formula  space group  method  electrons per atom (filled shells, Ga 4p)  band centre from the Fermi level (filled shells, Ga 4p) [eV]  electrons per atom (filled shells, Ge 4s)  band centre from the Fermi level (filled shells, Ge 4s) [eV]  electrons per atom (filled shells, Ge 4p)  band centre from the Fermi level (filled shells, Ge 4p) [eV]
Y4FeGa6Ge6  Im-3m  r2SCAN  1.9  -4.16  1.4  -8.69  2.7  -3.46